Simulation summary

BaGeSi (space group P2/c) was studied in vdW-DF2 (remark: doubtful: it includes the strain energy of another functional's geometry), where its formation energy per atom equals -0.37 eV/atom.

AlBrCa$_2$O$_3$ (space group P4/nmm) was studied in r2SCAN meta-GGA, where its K$_0$ equals 46 GPa.

Ge$_4$K$_3$O$_{24}$Sr$_5$Ta$_4$ (space group P-43m) was studied in r2SCAN meta-GGA (remark: the magnetic order is undecided), where its largest atomic magnetic moment equals 0.10 μB, its magnetisation μ$_{0M}$ equals 0.02 T and its spin polarization ratio at the Fermi energy (absolute value) equals 75 %.

Within r2SCAN meta-GGA, BaPdSn2Si (space group I4mm) is found to have a C$_{11}$ of 110 GPa, a C$_{12}$ of 44.1 GPa, a C$_{13}$ of 50.3 GPa, a C$_{33}$ of 112 GPa, a C$_{44}$ of 42.4 GPa and a C$_{66}$ of 36.3 GPa.

RhTa$_4$W (space group P4/mmm) was studied in r2SCAN meta-GGA, where its optical absorption per unit volume of a small spherical particle in water between 400 and 700 nm equals 13 μm²/μm³ and its optical absorption per unit volume of a small spherical particle in water between 700 and 1350 nm equals 3.7 μm²/μm³.

Within DFT (PBEsol), Ga3Al5Sb8 (space group R3m) is found to have an elastic stiffness coefficient c$_{13}$ of 27.73 GPa, an elastic stiffness coefficient c$_{33}$ of 103.9 GPa, an elastic stiffness coefficient c$_{44}$ of 26.40 GPa, a Poisson's ratio (Hill) of 0.263 and an empirical-model Hv of 4.507 GPa.

Ga$_2$SnSr$_8$ (space group C2/m) was studied in r2SCAN meta-GGA, where its C$_{44}$ equals 18.2 GPa, its C$_{55}$ equals 5.5 GPa, its C$_{66}$ equals 18.3 GPa, its C$_{15}$ equals -4.9 GPa, its C$_{25}$ equals -0.4 GPa and its C$_{35}$ equals -2.3 GPa.

Within r2SCAN meta-GGA, Hg4S3Se (space group Pmn21) is found to have a K$_0$ of 56 GPa.

Within r2SCAN meta-GGA, CoPTe (space group Pca2$_1$) is found to have a K$_0$ of 123 GPa.

A neutral scandium antisite on the copper site in CuPdSc$_2$ (space group P4/mmm) (32-site supercell) was studied in r2SCAN meta-GGA, where its D(E) averaged from about 0.4 eV below to about 0.4 eV above E$_F$ equals 0.738 states/eV per atom.

Co$_{12}$La$_2$Si$_7$ (space group P-6) was studied in r2SCAN meta-GGA, where its density of states at the Fermi level equals 0.66 per eV per atom.

K2FeIrO6 (space group Fm-3m) was studied in r²SCAN+U, where its n(K 3p) per atom summed over filled states equals 5.9, its K 3p-band center vs. E$_F$ (occupied states) equals -11.55 eV, its n(Fe 3d) per atom summed over filled states equals 5.7, its Fe 3d-band center vs. E$_F$ (occupied states) equals -6.01 eV, its n(Ir 5d) per atom summed over filled states equals 5.9 and its Ir 5d-band center vs. E$_F$ (occupied states) equals -5.83 eV.

Ga$_{11}$Sr$_3$ (space group Immm) was studied in r2SCAN meta-GGA, where its interband ε$_2$ at 0.5 eV equals 103, its interband ε$_2$ at 0.75 eV equals 56, its interband ε$_2$ at 1 eV equals 40, its interband ε$_2$ at 1.25 eV equals 29, its interband ε$_2$ at 1.5 eV equals 26 and its interband ε$_2$ at 2 eV equals 25.

Ni$_5$Si (space group Pmmn) (AFM, alternating (100) planes) was studied in MS-PBEl, where its D(E) averaged from about 0.4 eV below to about 0.4 eV above E$_F$ equals 1.103 states/eV per atom and its largest on-site spin moment equals 0.125 μB.

Within r2SCAN meta-GGA, BeK$_2$Si$_4$ (space group Pmmn) is found to have a mass per unit volume of 1.73 g/cc and a cohesive energy of the solid of 3.42 eV/atom.

Within r2SCAN meta-GGA, Y12Ga9Ge11 (space group Amm2) is found to have a partial DOS of Y 4d states at E$_F$ per eV and Y atom of 0.42, a partial DOS of Ga 4s states at E$_F$ per eV and Ga atom of 0.020, a partial DOS of Ga 4p states at E$_F$ per eV and Ga atom of 0.20, a partial DOS of Ge 4s states at E$_F$ per eV and Ge atom of 0.012 and a partial DOS of Ge 4p states at E$_F$ per eV and Ge atom of 0.14.